Sc3BTl (Pm-3m, no. 221) by LAK -> unit cell volume (5 atoms) 105.8 Å³
Ge3SiO8 (P2) by PBE -> unit cell volume 109.8 Å³, number of atoms in the cell 12
Ca3Zn2Ga (P-3m1, no. 164) by PBEsol -> unit cell volume (Z = 2) 283.3 Å³, volume per atom 23.61 Å³
Li2In2TaNb3N8 (C222, no. 21) by SevenNet-0 (machine-learned potential) -> unit cell volume 352.0 Å³, number of formula units Z 2
Pt8NiAg (P2/m, no. 10) by r2SCAN (remark: doubtful) -> unit cell volume 150.9 Å³, number of formula units Z 1, volume per atom 15.09 Å³
WNiBe (Pnma, no. 62) by r2SCAN -> unit cell volume (Z = 4) 131.5 Å³
Ce3GeO8 (I-42m, no. 121) by r2SCAN -> unit cell volume (Z = 2) 313.4 Å³
L10 AuAg (P4/mmm, no. 123) by vdW-DF-C09 -> unit cell volume (Z = 1) 34.11 Å³
ZrTiCr2Ge2 (Pmc21) by r2SCAN -> unit cell volume 195.2 Å³, number of formula units Z 2, volume per atom 16.27 Å³
HfGeS (P4/nmm, no. 129) by PBEsol -> unit cell volume (6 atoms) 101.5 Å³
SrAl2PbO6 (R32, no. 155) by PBE -> unit cell volume (hexagonal axes, Z = 3) 331.2 Å³
Pt3ZnPbSb (P1) by PBEsol -> unit cell volume 464.1 Å³, number of formula units Z 4
Cd3Ag3In2 (Fmmm, no. 69) by SevenNet-0 (machine-learned potential) -> unit cell volume 665.9 Å³, number of formula units Z 4, volume per atom 20.81 Å³
Hg4ZnS5 (R3m, no. 160) by PET-MAD-S 1.6 (machine-learned potential) -> unit cell volume (hexagonal axes) 742.2 Å³, number of formula units Z 3, volume per atom 24.74 Å³
SnSi5 (P3m1, no. 156) by PET-OMAD-S (machine-learned potential) -> unit cell volume 132.9 Å³, number of atoms in the cell 6
Fe4Co5 (I4/mmm, no. 139) by MEAM (force field) -> unit cell volume 206.9 Å³, number of formula units Z 2, volume per atom 11.50 Å³